First-principles data

crystal & symmetry & system & functional & remark & result \\
\hline
SrMg$_{5}$ & P4/mmm & Zr at the Sr position (ZrSr), 1 in 9 & HSE06 & doubtful & average DOS within approximately ±0.4 eV of the Fermi level 0.384 states/eV per atom \\
CaZn(TeO3)2 & C2/c & - & r²SCAN+rVV10 & - & Zn 3d PDOS per atom integrated over occupied states 9.9; occupied Zn 3d band center relative to the valence band maximum -4.50 eV; Te 5s PDOS per atom integrated over occupied states 1.3; occupied Te 5s band center relative to the valence band maximum -7.98 eV; Te 5p PDOS per atom integrated over occupied states 2.0; occupied Te 5p band center relative to the valence band maximum -4.13 eV \\
BiSe$_{2}$ & C2/m & - & r²SCAN+rVV10 & - & second-order elastic constant C$_{11}$ 65.0 GPa; second-order elastic constant C$_{12}$ 6.4 GPa; second-order elastic constant C$_{13}$ 4.9 GPa; second-order elastic constant C$_{22}$ 73.7 GPa; second-order elastic constant C$_{23}$ 36.0 GPa; second-order elastic constant C$_{33}$ 63.7 GPa \\
I4/mcm Co2B(110) on Fm-3m LuN(100) & - & - & r²SCAN+rVV10 & this method failed a lab check: work of separation & work of separation 2.62 J/m2 \\
Tl$_{2}$PaU$_{2}$S$_{6}$ & C2/m & - & r²SCAN+rVV10 & - & valence-band separation E$_{v1}$ − E$_{v2}$ within the VBM spin channel 0.02 eV \\
Mg3ZnS4 & P4/mmm & - & AM05 & - & formation enthalpy -1.20 eV per atom \\
K$_{4}$NaU$_{3}$O$_{12}$ & Im-3m & - & r²SCAN & - & O 2p PDOS per atom integrated over occupied states 4.6; normalized first moment of the occupied O 2p projected density of states about E$_{F}$ -2.05 eV \\
Rb$_{2}$O$_{2}$H$_{2}$SeCl$_{4}$ & Cmc2$_{1}$ & conduction electrons & r²SCAN+SOC & - & S (300 K, doping 1e+18 cm⁻³) -632 μV/K; S (300 K, doping 1e+19 cm⁻³) -434 μV/K; S (300 K, doping 1e+20 cm⁻³) -242 μV/K; S (300 K, doping 1e+21 cm⁻³) -83 μV/K \\
ordered AuInSe$_{1.5}$S$_{0.5}$ & C2 & - & r²SCAN and r²SCAN+rVV10 & - & low-frequency dielectric constant 12.7 \\
YbWN$_{3}$ & C2/c & - & r²SCAN & - & magnetization M 0.00 Bohr magnetons per atom \\
KHgInBr$_{6}$ & P312 & - & PET-OMat-S+D3(BJ) (machine-learned potential) & - & softest optical mode frequency at q = 0 (negative if unstable) 19.85 cm-1 \\
C$_{3}$H$_{12}$Li$_{2}$N$_{6}$O$_{7}$S & C2/c & (11-1) surface plane, top layer H$_{3}$O, then Li, from the bulk band edges & HSE06 & - & E$_{vac}$ − E$_{VBM}$ 7.24 eV \\